crystal, symmetry, system, functional, result
ordered MgSe₀.₅S₀.₅, No. 166, temperature: 300, "self-consistent phonons (a learned potential corrected by PBEsol, on DFT's structure as the potential relaxed it when warm)", "vibrational free energy at 300 K (SCPH, PBEsol-corrected ML potential) -7.5 meV per atom; S_vib(300 K) from SCPH with a PBEsol-corrected MLIP 58.2 J/(mol K); temperature above which SCPH gives no imaginary phonon modes (PBEsol-corrected potential) 0.0 K"
Ba₂NF, No. 59, temperature: 300, "self-consistent phonons (a learned potential corrected by PBEsol, on DFT's structure as the potential relaxed it when warm)", "vibrational free energy at 300 K (SCPH, PBEsol-corrected ML potential) -39.1 meV per atom; S_vib(300 K) from SCPH with a PBEsol-corrected MLIP 153.6 J/(mol K)"
BiKF₄, No. 166, temperature: 300, "self-consistent phonons (a learned potential corrected by PBEsol, on DFT's structure as the potential relaxed it when warm)", "vibrational free energy at 300 K (SCPH, PBEsol-corrected ML potential) -18.7 meV per atom; S_vib(300 K) from SCPH with a PBEsol-corrected MLIP 196.2 J/(mol K); temperature above which SCPH gives no imaginary phonon modes (PBEsol-corrected potential) 0.0 K"